Compound; Symmetry; Theory; Remark; Result
TiW₂Cu; #99; EAM (force field); doubtful: it relaxed to a cell whose proportions differ from the given one's by over 8%; "G_Hill 87.40 GPa; isotropic Young's modulus in the Voigt–Reuss–Hill (VRH) scheme 226.6 GPa; elastic modulus C11 300.7 GPa; elastic modulus C12 136.3 GPa; elastic modulus C13 145.5 GPa; elastic modulus C33 224.9 GPa"
BeMg₃Se₄; #121; MACE-MPA-0 (machine-learned potential); -; "G_Hill 23.68 GPa; isotropic Young's modulus in the Voigt–Reuss–Hill (VRH) scheme 61.91 GPa; elastic modulus C11 75.02 GPa; elastic modulus C12 42.94 GPa; elastic modulus C13 43.21 GPa; elastic modulus C33 73.34 GPa"
ordered GaP₀.₅As₀.₂₅Sb₀.₂₅; #156; optB88-vdW; -; "G_Hill 36.84 GPa; isotropic Young's modulus in the Voigt–Reuss–Hill (VRH) scheme 91.86 GPa; elastic modulus C11 112.8 GPa; elastic modulus C12 41.68 GPa; elastic modulus C13 24.64 GPa; elastic modulus C33 136.8 GPa"
Sc₃Ga; #221; SevenNet-0 (machine-learned potential); -; "G_Hill 11.77 GPa; isotropic Young's modulus in the Voigt–Reuss–Hill (VRH) scheme 33.45 GPa; elastic modulus C11 76.44 GPa; elastic modulus C12 67.11 GPa; elastic modulus C44 21.46 GPa; νH 0.421"
Ba3CaFeRuO9; P3m1; PBEsol; doubtful; "G_Hill 68.93 GPa; isotropic Young's modulus in the Voigt–Reuss–Hill (VRH) scheme 175.4 GPa; νH 0.273; longitudinal acoustic velocity (polycrystalline average) 5.901 km s⁻¹; polycrystalline transverse sound velocity 3.299 km s⁻¹; ΘD (elastic) 463.1 K"
Ba₂Mg₃Ag; #166; SevenNet-l3i5 (machine-learned potential); -; "G_Hill 10.33 GPa; isotropic Young's modulus in the Voigt–Reuss–Hill (VRH) scheme 27.01 GPa; elastic modulus C11 35.97 GPa; elastic modulus C12 17.15 GPa; elastic modulus C13 16.26 GPa; elastic modulus C33 38.25 GPa"
Mg2ZnHgTe4; Pm; r2SCAN; -; "G_Hill 15.71 GPa; isotropic Young's modulus in the Voigt–Reuss–Hill (VRH) scheme 41.75 GPa; largest normal-mode wavenumber at the simulation cell's Brillouin-zone center 272.4 cm-1; alloy formation enthalpy from the Pmn21 parent compounds MgHgTe₂ and MgZnTe₂ 2.208 meV/atom; νH 0.329; longitudinal acoustic velocity (polycrystalline average) 3.434 km s⁻¹"
NaScPb₂O₆; #146; PBEsol; -; "G_Hill 49.79 GPa; isotropic Young's modulus in the Voigt–Reuss–Hill (VRH) scheme 129.8 GPa; elastic modulus C11 190.8 GPa; elastic modulus C12 94.18 GPa; elastic modulus C13 69.83 GPa"
CrCdGaF₆; #149; SevenNet-l3i5 (machine-learned potential); -; "G_Hill 9.43 GPa; isotropic Young's modulus in the Voigt–Reuss–Hill (VRH) scheme 25.62 GPa; elastic modulus C11 73.60 GPa; elastic modulus C12 54.22 GPa; elastic modulus C13 22.58 GPa; elastic modulus C33 20.15 GPa"
Mg₃Hf₂ZrIr₃In₃; #44; MACE-MPA-0+D3(BJ) (machine-learned potential); -; "G_Hill 60.52 GPa; isotropic Young's modulus in the Voigt–Reuss–Hill (VRH) scheme 161.6 GPa; largest normal-mode wavenumber at the simulation cell's Brillouin-zone center 323.6 cm-1; alloy formation enthalpy from the F-43m parent compounds MgZrIrIn and MgHfIrIn -1.918 meV/atom; νH 0.335; longitudinal acoustic velocity (polycrystalline average) 4.619 km s⁻¹"
TaTi2O6; P-31m; SevenNet-0 (machine-learned potential); -; "G_Hill 86.66 GPa; isotropic Young's modulus in the Voigt–Reuss–Hill (VRH) scheme 230.4 GPa; elastic modulus C11 344.8 GPa; elastic modulus C12 168.9 GPa; elastic modulus C13 176.4 GPa; elastic modulus C33 294.4 GPa"
BaMgAgGa; #160; PET-OMAD-S (machine-learned potential); -; "G_Hill 14.12 GPa; isotropic Young's modulus in the Voigt–Reuss–Hill (VRH) scheme 37.11 GPa; elastic modulus C11 73.74 GPa; elastic modulus C12 28.40 GPa; elastic modulus C13 16.36 GPa; elastic modulus C33 44.23 GPa"
CdPb₃Te₄; #25; PBEsol; -; "G_Hill 21.87 GPa; isotropic Young's modulus in the Voigt–Reuss–Hill (VRH) scheme 55.26 GPa; νH 0.264; longitudinal acoustic velocity (polycrystalline average) 2.915 km s⁻¹; polycrystalline transverse sound velocity 1.651 km s⁻¹; ΘD (elastic) 171.8 K"
TiMoSiC₃; #156; PET-OMat-S (machine-learned potential); -; "G_Hill 60.41 GPa; isotropic Young's modulus in the Voigt–Reuss–Hill (VRH) scheme 163.5 GPa; elastic modulus C11 280.5 GPa; elastic modulus C12 120.7 GPa; elastic modulus C13 139.5 GPa; elastic modulus C33 322.4 GPa"
Cs2InBr5; P4/mmm; r2SCAN; -; "G_Hill 5.39 GPa; isotropic Young's modulus in the Voigt–Reuss–Hill (VRH) scheme 13.87 GPa; elastic modulus C11 20.16 GPa; elastic modulus C12 1.64 GPa; elastic modulus C13 5.35 GPa; elastic modulus C33 38.43 GPa"
Sr₂Al₃Ge; #25; PET-OMat-S (machine-learned potential); -; "G_Hill 33.49 GPa; isotropic Young's modulus in the Voigt–Reuss–Hill (VRH) scheme 79.50 GPa; νH 0.187; longitudinal acoustic velocity (polycrystalline average) 5.091 km s⁻¹; polycrystalline transverse sound velocity 3.159 km s⁻¹; ΘD (elastic) 345.1 K"